First-principles data

1. InAl3P2Sb2 (space group No. 35): AM05 atomic volume 25.8 Å³ per atom
2. BaSi2O5 (space group Pnma), O vacancy, site 8d at 0.09 0.04 0.76: HSE (remark: further charges may be stable) charge-state transition level (+2/0) referenced to the VBM 3.46 eV, charge-state transition level (+2/0) under the CBM 3.15 eV
3. Cu2VTe2 (space group No. 166), gap: own, wavelength: 193, period: 100, width: 30, height: 150: r2SCAN+rVV10, with independent particles optical constant n of the film at a wavelength of 193 nm 2.18, film extinction coefficient at 193 nm 2.41
4. CuZnSn2As4 (space group I-4): r2SCAN+rVV10 mean ε2 over 800–2500 nm (interband only, no Drude term) 6.2